Simulation summary

* antifluorite Na₂S [Fm3̄m, no. 225]: r2SCAN elastic constant (C11) 58.0 GPa, elastic constant (C12) 17.3 GPa, elastic constant (C44) 19.3 GPa [experiment: C11 81.4 GPa (antifluorite), C12 33.4 GPa (antifluorite), C44 21.3 GPa (antifluorite)]
* La3AuGa2 [P4/mmm]: r2SCAN elastic constant (C11) 82.2 GPa, elastic constant (C12) 39.2 GPa, elastic constant (C13) 55.5 GPa, elastic constant (C33) 63.0 GPa, elastic constant (C44) 23.4 GPa, elastic constant (C66) 36.6 GPa
* C5H4Br2CuN [P21/c]: r2SCAN+rVV10 elastic constant (C11) 33.6 GPa, elastic constant (C12) 12.0 GPa, elastic constant (C13) 7.9 GPa, elastic constant (C22) 26.7 GPa, elastic constant (C23) 9.4 GPa, elastic constant (C33) 25.6 GPa
* ZnAlON [Pca21]: r2SCAN elastic constant (C11) 307 GPa, elastic constant (C12) 128 GPa, elastic constant (C13) 103 GPa, elastic constant (C22) 304 GPa, elastic constant (C23) 104 GPa, elastic constant (C33) 315 GPa
* cubic BaMg₃Pt [Pm3̄m, no. 221]: r2SCAN elastic constant (C11) 102 GPa, elastic constant (C12) 17.0 GPa, elastic constant (C44) 13.8 GPa
* BaCaZn2Ga2 [P-3m1]: r2SCAN elastic constant (C11) 111 GPa, elastic constant (C12) 22.4 GPa, elastic constant (C13) 19.1 GPa, elastic constant (C33) 76.0 GPa, elastic constant (C44) 24.2 GPa, elastic constant (C14) 0.4 GPa
* orthorhombic LaY₇O₁₂ [I2₁2₁2₁, no. 24]: r2SCAN elastic constant (C44) 67.0 GPa, elastic constant (C55) 69.7 GPa, elastic constant (C66) 70.2 GPa
* orthorhombic Nb₅Ir [Cmmm, no. 65]: r2SCAN elastic constant (C44) 72.4 GPa, elastic constant (C55) 106 GPa, elastic constant (C66) 81.3 GPa
* tetragonal HfNbSi [P4/nmm, no. 129]: r2SCAN elastic constant (C11) 203 GPa, elastic constant (C12) 200 GPa, elastic constant (C13) 82.5 GPa, elastic constant (C33) 358 GPa, elastic constant (C44) 98.5 GPa, elastic constant (C66) 155 GPa
* CsAlSiO4 [Pna21]: r2SCAN elastic constant (C11) 51.0 GPa, elastic constant (C12) 44.7 GPa, elastic constant (C13) 39.4 GPa, elastic constant (C22) 101 GPa, elastic constant (C23) 23.2 GPa, elastic constant (C33) 129 GPa
* tetragonal Sc₂FeIr₅B₂ [P4/mbm, no. 127]: r2SCAN elastic constant (C11) 390 GPa, elastic constant (C12) 164 GPa, elastic constant (C13) 199 GPa, elastic constant (C33) 353 GPa, elastic constant (C44) 137 GPa, elastic constant (C66) 134 GPa
* monoclinic Li₂B₂Se₅ [C2/c, no. 15]: r2SCAN elastic constant (C46) 12.6 GPa
* monoclinic Y₂Zr₃Ni₂ [C2/m, no. 12]: r2SCAN elastic constant (C44) 36.6 GPa, elastic constant (C55) 21.9 GPa, elastic constant (C66) 39.6 GPa, elastic constant (C15) -5.1 GPa, elastic constant (C25) -8.6 GPa, elastic constant (C35) -10.9 GPa
* orthorhombic SrY₂O₄ [Cmcm, no. 63]: r2SCAN elastic constant (C44) 79.2 GPa, elastic constant (C55) 33.5 GPa, elastic constant (C66) 66.4 GPa
* tetragonal CdIn₂Se₄ [I4̄2m, no. 121]: r2SCAN+rVV10 elastic constant (C11) 50.3 GPa, elastic constant (C12) 36.9 GPa, elastic constant (C13) 26.1 GPa, elastic constant (C33) 44.0 GPa, elastic constant (C44) 21.5 GPa, elastic constant (C66) 31.9 GPa
* PbTeO4 [C2/c]: r2SCAN elastic constant (C46) -9.1 GPa
* monoclinic Cd₄SiS₆ [Cc, no. 9]: r2SCAN elastic constant (C46) 0.1 GPa
* YAgMo2O8 [C2/m]: r2SCAN elastic constant (C46) 7.4 GPa
* monoclinic LiBH₄·H₂O [P2₁/c, no. 14]: r2SCAN+rVV10 elastic constant (C11) 23.7 GPa, elastic constant (C12) 12.1 GPa, elastic constant (C13) 13.0 GPa, elastic constant (C22) 21.5 GPa, elastic constant (C23) 8.5 GPa, elastic constant (C33) 18.4 GPa
* orthorhombic LiGaCl₃ [Pnma, no. 62]: r2SCAN elastic constant (C44) 8.9 GPa, elastic constant (C55) 10.5 GPa, elastic constant (C66) 10.9 GPa
* monoclinic KSnPS₄ [P2₁/c, no. 14]: r2SCAN elastic constant (C11) 14.5 GPa, elastic constant (C12) 5.0 GPa, elastic constant (C13) 4.1 GPa, elastic constant (C22) 25.7 GPa, elastic constant (C23) 13.0 GPa, elastic constant (C33) 17.9 GPa
* Sr2IrO5 [Pnma]: r2SCAN elastic constant (C44) 57.9 GPa, elastic constant (C55) 56.6 GPa, elastic constant (C66) 51.6 GPa
* tetragonal Ca₅Au₄Ga [P4/mmm, no. 123]: r2SCAN elastic constant (C11) 82.3 GPa, elastic constant (C12) 37.7 GPa, elastic constant (C13) 39.3 GPa, elastic constant (C33) 76.6 GPa, elastic constant (C44) 27.8 GPa, elastic constant (C66) 28.2 GPa
* NaAgS2O3·H2O [Pc]: r2SCAN elastic constant (C11) 63.8 GPa, elastic constant (C12) 26.1 GPa, elastic constant (C13) 33.5 GPa, elastic constant (C22) 39.9 GPa, elastic constant (C23) 23.6 GPa, elastic constant (C33) 44.1 GPa